Simulation summary

r²SCAN+rVV10 predicts that glassy Si₅B₁₅C₈₀ (mass density 2.049 g cm⁻³) (remark: a learned potential made the glass) has a specific heat capacity in the harmonic approximation at 100 K of 0.171 J g⁻¹ K⁻¹, a specific heat capacity in the harmonic approximation at 150 K of 0.337 J g⁻¹ K⁻¹, a specific heat capacity in the harmonic approximation at 200 K of 0.512 J g⁻¹ K⁻¹, a specific heat capacity in the harmonic approximation at 250 K of 0.681 J g⁻¹ K⁻¹, a specific heat capacity in the harmonic approximation at 300 K of 0.837 J g⁻¹ K⁻¹ and a specific heat capacity in the harmonic approximation at 400 K of 1.10 J g⁻¹ K⁻¹. r²SCAN+rVV10 predicts that glassy As₂₈Ge₂₃Se₃₂S₁₇ (remark: a learned potential made the glass) has a specific heat capacity in the harmonic approximation at 100 K of 0.229 J g⁻¹ K⁻¹, a specific heat capacity in the harmonic approximation at 150 K of 0.284 J g⁻¹ K⁻¹, a specific heat capacity in the harmonic approximation at 200 K of 0.313 J g⁻¹ K⁻¹, a specific heat capacity in the harmonic approximation at 250 K of 0.329 J g⁻¹ K⁻¹, a specific heat capacity in the harmonic approximation at 300 K of 0.339 J g⁻¹ K⁻¹ and a specific heat capacity in the harmonic approximation at 400 K of 0.350 J g⁻¹ K⁻¹. r²SCAN+rVV10 gives glassy 68.4ZnO-18.7WO₃-9.3MgO-3.6Ga₂O₃ (mol%) (remark: a learned potential made the glass) a specific heat capacity in the harmonic approximation at 100 K of 0.207 J g⁻¹ K⁻¹, a specific heat capacity in the harmonic approximation at 150 K of 0.292 J g⁻¹ K⁻¹, a specific heat capacity in the harmonic approximation at 200 K of 0.355 J g⁻¹ K⁻¹, a specific heat capacity in the harmonic approximation at 250 K of 0.402 J g⁻¹ K⁻¹, a specific heat capacity in the harmonic approximation at 300 K of 0.437 J g⁻¹ K⁻¹ and a specific heat capacity in the harmonic approximation at 400 K of 0.482 J g⁻¹ K⁻¹. r²SCAN+rVV10 gives glassy Al₀.₆Si₀.₄O₁.₅₀₄N₀.₁₃₁ (remark: a learned potential made the glass) a specific heat capacity in the harmonic approximation at 100 K of 0.236 J g⁻¹ K⁻¹, a specific heat capacity in the harmonic approximation at 150 K of 0.401 J g⁻¹ K⁻¹, a specific heat capacity in the harmonic approximation at 200 K of 0.545 J g⁻¹ K⁻¹, a specific heat capacity in the harmonic approximation at 250 K of 0.664 J g⁻¹ K⁻¹, a specific heat capacity in the harmonic approximation at 300 K of 0.762 J g⁻¹ K⁻¹ and a specific heat capacity in the harmonic approximation at 400 K of 0.904 J g⁻¹ K⁻¹. r²SCAN+rVV10 predicts that amorphous Si42Al23Ba23Sr12 oxynitride with 44% N (remark: a learned potential made the glass) has a specific heat capacity in the harmonic approximation at 100 K of 0.199 J g⁻¹ K⁻¹, a specific heat capacity in the harmonic approximation at 150 K of 0.291 J g⁻¹ K⁻¹, a specific heat capacity in the harmonic approximation at 200 K of 0.367 J g⁻¹ K⁻¹, a specific heat capacity in the harmonic approximation at 250 K of 0.429 J g⁻¹ K⁻¹, a specific heat capacity in the harmonic approximation at 300 K of 0.479 J g⁻¹ K⁻¹ and a specific heat capacity in the harmonic approximation at 400 K of 0.551 J g⁻¹ K⁻¹. r²SCAN+rVV10 gives glassy Si₇₆H₂₄ (mass density 2.041 g cm⁻³) (remark: a learned potential made the glass) a specific heat capacity in the harmonic approximation at 500 K of 0.960 J g⁻¹ K⁻¹ and a specific heat capacity in the harmonic approximation at 600 K of 0.998 J g⁻¹ K⁻¹. r²SCAN+rVV10 predicts that glassy 53.8Al₂O₃-18.5ZrO₂-16.9BaO-10.8SiO₂ (mol%) (remark: a learned potential made the glass) has a specific heat capacity in the harmonic approximation at 100 K of 0.210 J g⁻¹ K⁻¹, a specific heat capacity in the harmonic approximation at 150 K of 0.336 J g⁻¹ K⁻¹, a specific heat capacity in the harmonic approximation at 200 K of 0.442 J g⁻¹ K⁻¹, a specific heat capacity in the harmonic approximation at 250 K of 0.529 J g⁻¹ K⁻¹, a specific heat capacity in the harmonic approximation at 300 K of 0.597 J g⁻¹ K⁻¹ and a specific heat capacity in the harmonic approximation at 400 K of 0.692 J g⁻¹ K⁻¹. r²SCAN+rVV10 gives glassy 52.2Ta₂O₅-20.4Sc₂O₃-23TiO₂-4.4La₂O₃ (mol%) (remark: a learned potential made the glass) a specific heat capacity in the harmonic approximation at 500 K of 0.422 J g⁻¹ K⁻¹ and a specific heat capacity in the harmonic approximation at 600 K of 0.437 J g⁻¹ K⁻¹. r²SCAN+rVV10 predicts that glassy 74.3ZrO₂-14.7TiO₂-4.7Al₂O₃-6.3HfO₂ (mol%) (remark: a learned potential made the glass) has a specific heat capacity in the harmonic approximation at 500 K of 0.564 J g⁻¹ K⁻¹ and a specific heat capacity in the harmonic approximation at 600 K of 0.584 J g⁻¹ K⁻¹. r²SCAN+rVV10 predicts that amorphous Zr51Si35Hf14 oxide (remark: a learned potential made the glass) has a specific heat capacity in the harmonic approximation at 100 K of 0.178 J g⁻¹ K⁻¹, a specific heat capacity in the harmonic approximation at 150 K of 0.276 J g⁻¹ K⁻¹, a specific heat capacity in the harmonic approximation at 200 K of 0.354 J g⁻¹ K⁻¹, a specific heat capacity in the harmonic approximation at 250 K of 0.414 J g⁻¹ K⁻¹, a specific heat capacity in the harmonic approximation at 300 K of 0.461 J g⁻¹ K⁻¹ and a specific heat capacity in the harmonic approximation at 400 K of 0.525 J g⁻¹ K⁻¹. r²SCAN+rVV10 predicts that glassy Sr₀.₃₁B₀.₂₈Al₀.₂₃Si₀.₁₈O₀.₆₈₈N₀.₄₉₈ (remark: a learned potential made the glass) has a specific heat capacity in the harmonic approximation at 500 K of 0.741 J g⁻¹ K⁻¹ and a specific heat capacity in the harmonic approximation at 600 K of 0.783 J g⁻¹ K⁻¹. r²SCAN+rVV10 gives glassy Si₀.₅₈Al₀.₁₅B₀.₁₄Sr₀.₁₃O₀.₉₃₆N₀.₅₂₆ (remark: a learned potential made the glass) a specific heat capacity in the harmonic approximation at 100 K of 0.224 J g⁻¹ K⁻¹, a specific heat capacity in the harmonic approximation at 150 K of 0.358 J g⁻¹ K⁻¹, a specific heat capacity in the harmonic approximation at 200 K of 0.475 J g⁻¹ K⁻¹, a specific heat capacity in the harmonic approximation at 250 K of 0.574 J g⁻¹ K⁻¹, a specific heat capacity in the harmonic approximation at 300 K of 0.657 J g⁻¹ K⁻¹ and a specific heat capacity in the harmonic approximation at 400 K of 0.783 J g⁻¹ K⁻¹. r²SCAN+rVV10 gives amorphous Ge28Sb16Te29Se27 (remark: a learned potential made the glass) a specific heat capacity in the harmonic approximation at 100 K of 0.195 J g⁻¹ K⁻¹, a specific heat capacity in the harmonic approximation at 150 K of 0.223 J g⁻¹ K⁻¹, a specific heat capacity in the harmonic approximation at 200 K of 0.235 J g⁻¹ K⁻¹, a specific heat capacity in the harmonic approximation at 250 K of 0.242 J g⁻¹ K⁻¹, a specific heat capacity in the harmonic approximation at 300 K of 0.245 J g⁻¹ K⁻¹ and a specific heat capacity in the harmonic approximation at 400 K of 0.249 J g⁻¹ K⁻¹. r²SCAN+rVV10 gives glassy 63SnO₂-27GeO₂-10ZnO (mol%) (remark: a learned potential made the glass) a specific heat capacity in the harmonic approximation at 500 K of 0.486 J g⁻¹ K⁻¹ and a specific heat capacity in the harmonic approximation at 600 K of 0.504 J g⁻¹ K⁻¹. r²SCAN+rVV10 gives glassy 60.2SnO₂-32.3SiO₂-7.5Al₂O₃ (mol%) (remark: a learned potential made the glass) a specific heat capacity in the harmonic approximation at 500 K of 0.566 J g⁻¹ K⁻¹ and a specific heat capacity in the harmonic approximation at 600 K of 0.592 J g⁻¹ K⁻¹. r²SCAN+rVV10 gives glassy 70ZnO-30ZrO₂ (mol%) (remark: a learned potential made the glass) a specific heat capacity in the harmonic approximation at 100 K of 0.222 J g⁻¹ K⁻¹, a specific heat capacity in the harmonic approximation at 150 K of 0.321 J g⁻¹ K⁻¹, a specific heat capacity in the harmonic approximation at 200 K of 0.395 J g⁻¹ K⁻¹, a specific heat capacity in the harmonic approximation at 250 K of 0.448 J g⁻¹ K⁻¹, a specific heat capacity in the harmonic approximation at 300 K of 0.486 J g⁻¹ K⁻¹ and a specific heat capacity in the harmonic approximation at 400 K of 0.532 J g⁻¹ K⁻¹. r²SCAN+rVV10 predicts that glassy 35.2Al₂O₃-24.8B₂O₃-27.2CaO-12.8SiO₂ (mol%) (remark: a learned potential made the glass) has a specific heat capacity in the harmonic approximation at 100 K of 0.284 J g⁻¹ K⁻¹, a specific heat capacity in the harmonic approximation at 150 K of 0.447 J g⁻¹ K⁻¹, a specific heat capacity in the harmonic approximation at 200 K of 0.584 J g⁻¹ K⁻¹, a specific heat capacity in the harmonic approximation at 250 K of 0.699 J g⁻¹ K⁻¹, a specific heat capacity in the harmonic approximation at 300 K of 0.793 J g⁻¹ K⁻¹ and a specific heat capacity in the harmonic approximation at 400 K of 0.932 J g⁻¹ K⁻¹. r²SCAN+rVV10 gives glassy Si₆₂B₂₂C₁₀N₆ (mass density 2.080 g cm⁻³) (remark: a learned potential made the glass) a specific heat capacity in the harmonic approximation at 100 K of 0.282 J g⁻¹ K⁻¹, a specific heat capacity in the harmonic approximation at 150 K of 0.466 J g⁻¹ K⁻¹, a specific heat capacity in the harmonic approximation at 200 K of 0.612 J g⁻¹ K⁻¹, a specific heat capacity in the harmonic approximation at 250 K of 0.721 J g⁻¹ K⁻¹, a specific heat capacity in the harmonic approximation at 300 K of 0.804 J g⁻¹ K⁻¹ and a specific heat capacity in the harmonic approximation at 400 K of 0.914 J g⁻¹ K⁻¹. r²SCAN+rVV10 predicts that glassy 50ZrO₂-30TiO₂-20PbO (mol%) (remark: a learned potential made the glass) has a specific heat capacity in the harmonic approximation at 100 K of 0.174 J g⁻¹ K⁻¹, a specific heat capacity in the harmonic approximation at 150 K of 0.261 J g⁻¹ K⁻¹, a specific heat capacity in the harmonic approximation at 200 K of 0.328 J g⁻¹ K⁻¹, a specific heat capacity in the harmonic approximation at 250 K of 0.377 J g⁻¹ K⁻¹, a specific heat capacity in the harmonic approximation at 300 K of 0.413 J g⁻¹ K⁻¹ and a specific heat capacity in the harmonic approximation at 400 K of 0.457 J g⁻¹ K⁻¹. r²SCAN+rVV10 gives glassy 88.7Ta₂O₅-11.3HfO₂ (mol%) (remark: a learned potential made the glass) a specific heat capacity in the harmonic approximation at 100 K of 0.125 J g⁻¹ K⁻¹, a specific heat capacity in the harmonic approximation at 150 K of 0.183 J g⁻¹ K⁻¹, a specific heat capacity in the harmonic approximation at 200 K of 0.228 J g⁻¹ K⁻¹, a specific heat capacity in the harmonic approximation at 250 K of 0.263 J g⁻¹ K⁻¹, a specific heat capacity in the harmonic approximation at 300 K of 0.289 J g⁻¹ K⁻¹ and a specific heat capacity in the harmonic approximation at 400 K of 0.324 J g⁻¹ K⁻¹. r²SCAN+rVV10 predicts that glassy 69.3HfO₂-30.7Lu₂O₃ (mol%) (remark: a learned potential made the glass) has a specific heat capacity in the harmonic approximation at 500 K of 0.304 J g⁻¹ K⁻¹ and a specific heat capacity in the harmonic approximation at 600 K of 0.313 J g⁻¹ K⁻¹. r²SCAN+rVV10 gives glassy 58SiO₂-26BaO-16ZrO₂ (mol%) (remark: a learned potential made the glass) a specific heat capacity in the harmonic approximation at 100 K of 0.213 J g⁻¹ K⁻¹, a specific heat capacity in the harmonic approximation at 150 K of 0.307 J g⁻¹ K⁻¹, a specific heat capacity in the harmonic approximation at 200 K of 0.381 J g⁻¹ K⁻¹, a specific heat capacity in the harmonic approximation at 250 K of 0.440 J g⁻¹ K⁻¹, a specific heat capacity in the harmonic approximation at 300 K of 0.488 J g⁻¹ K⁻¹ and a specific heat capacity in the harmonic approximation at 400 K of 0.559 J g⁻¹ K⁻¹. r²SCAN+rVV10 predicts that glassy Al₀.₅₆Si₀.₂₆Hf₀.₁₈O₀.₆₈₈N₀.₆₈₈ (remark: a learned potential made the glass) has a specific heat capacity in the harmonic approximation at 100 K of 0.156 J g⁻¹ K⁻¹, a specific heat capacity in the harmonic approximation at 150 K of 0.264 J g⁻¹ K⁻¹, a specific heat capacity in the harmonic approximation at 200 K of 0.359 J g⁻¹ K⁻¹, a specific heat capacity in the harmonic approximation at 250 K of 0.439 J g⁻¹ K⁻¹, a specific heat capacity in the harmonic approximation at 300 K of 0.503 J g⁻¹ K⁻¹ and a specific heat capacity in the harmonic approximation at 400 K of 0.593 J g⁻¹ K⁻¹. r2SCAN gives melt-quenched amorphous Ni₃₈Co₃₀Fe₂₀B₁₂ (remark: a learned potential made the glass; some cells are partly ordered) a specific heat capacity in the harmonic approximation at 500 K of 0.454 J g⁻¹ K⁻¹ and a specific heat capacity in the harmonic approximation at 600 K of 0.460 J g⁻¹ K⁻¹. r²SCAN+rVV10 gives glassy Si₀.₉₃Al₀.₀₇O₁.₀₈₇N₀.₅₈₅ (remark: a learned potential made the glass) a specific heat capacity in the harmonic approximation at 100 K of 0.218 J g⁻¹ K⁻¹, a specific heat capacity in the harmonic approximation at 150 K of 0.372 J g⁻¹ K⁻¹, a specific heat capacity in the harmonic approximation at 200 K of 0.507 J g⁻¹ K⁻¹, a specific heat capacity in the harmonic approximation at 250 K of 0.622 J g⁻¹ K⁻¹, a specific heat capacity in the harmonic approximation at 300 K of 0.720 J g⁻¹ K⁻¹ and a specific heat capacity in the harmonic approximation at 400 K of 0.868 J g⁻¹ K⁻¹.